Computed values

Compound & Symmetry & Method & Result \\
\hline
ZrAl3-type InPd$_{3}$ & - & DFT-r2SCAN & n(Pd 4d) per atom summed over filled states 9.4; band center ε_4d − E$_{F}$ of occupied Pd states -2.53 eV; n(In 5s) per atom summed over filled states 1.1; band center ε_5s − E$_{F}$ of occupied In states -6.00 eV; n(In 5p) per atom summed over filled states 1.9; band center ε_5p − E$_{F}$ of occupied In states -3.64 eV \\
CdHf$_{5}$ & P4/mmm, tetragonal & r²SCAN+SOC & near-Fermi-level density of states (DOS, window half-width ≈ 0.2 eV) 1.083 states/eV per atom \\